Simulation summary

compound; symmetry; theory; remark; result
B2 YAu; Pm-3m; PET-MAD (a learned potential that was trained on r²SCAN), at its own relaxed structure and not DFT's; -; unit cell volume (2 atoms) 46.62 Å³
Ba2CrOsO6; P6_3mc; DFT (r2SCAN); -; "unit cell volume 269.4 Å³; number of atoms in the cell 20"
Fr2Ga2Sb2O; C2/m; DFT (r2SCAN); -; "unit cell volume 449.5 Å³; number of formula units Z 2"
Y2NBi; P4/nmm; PET-MAD-S 1.6 (machine-learned potential); -; "unit cell volume 186.1 Å³; number of atoms in the cell 8"
Fe4SnSi3; R3; PET-OMat-S (machine-learned potential); -; "unit cell volume (hexagonal axes) 297.5 Å³; number of formula units Z 3"
NbBSi2; R3m; PET-OMat-S (machine-learned potential); doubtful: it relaxed to a cell whose proportions differ from the given one's by over 8%; unit cell volume (hexagonal axes, 12 atoms) 166.0 Å³
Ir2Cu2Ni; C2/m; DFT (PBEsol); doubtful: it relaxed to a cell whose proportions differ from the given one's by over 8%; unit cell volume (Z = 2) 125.3 Å³
Ta3Pd; Pm-3n; PET-OMAD-S (machine-learned potential); -; "unit cell volume 135.4 Å³; number of atoms in the cell 8; volume per atom 16.92 Å³"
Sr2BaCd; P4mm; hybrid DFT (HSE06); -; "unit cell volume (Z = 1) 191.4 Å³; volume per atom 47.84 Å³"
M-fergusonite lutetium niobate; -; hybrid DFT (HSE06); -; "unit cell volume 285.2 Å³; number of formula units Z 4"
1T-PdSe2; P-3m1; revTPSS; -; "unit cell volume 59.49 Å³; number of atoms in the cell 3; volume per atom 19.83 Å³"
Si3Ge3N8; Pm; PET-OMat-S (machine-learned potential); -; unit cell volume (14 atoms) 162.7 Å³
L12 Pt3In; Pm-3m; DFT (r2SCAN); -; "unit cell volume 64.87 Å³; number of formula units Z 1"
GaSiO3; P-31m; hybrid DFT (HSE06); -; "unit cell volume (10 atoms) 114.9 Å³; volume per atom 11.49 Å³"
BaBiPO6; P312; r²SCAN+D3(BJ); -; unit cell volume (Z = 1) 130.3 Å³
Eu2InGaO5; Ima2; PBE+U; -; "unit cell volume 543.2 Å³; number of formula units Z 4; volume per atom 15.09 Å³"
Sr2Ir; C2/m; DFT (r2SCAN); -; "unit cell volume (Z = 4) 382.3 Å³; volume per atom 31.86 Å³"
CsFeSe2; C2/c; r²SCAN+rVV10; -; "unit cell volume 508.3 Å³; number of atoms in the cell 16"
InGa2As3; P3m1; PET-OMat-S (machine-learned potential); -; unit cell volume (6 atoms) 154.7 Å³
Cd4SeSPo2; Fmm2; PET-MAD-S 1.6 (machine-learned potential); -; unit cell volume (32 atoms) 1032 Å³
CuVO4; Imma; r²SCAN+U+rVV10; -; unit cell volume (Z = 4) 255.1 Å³
Mn4Co5; I4/mmm; DFT (r2SCAN); doubtful; unit cell volume (18 atoms) 218.8 Å³
CsNa2PO4; Cmcm; DFT (r2SCAN); -; "unit cell volume 521.0 Å³; number of atoms in the cell 32"
InSiTe3; C2/m; r²SCAN+rVV10; -; "unit cell volume 633.2 Å³; number of atoms in the cell 20"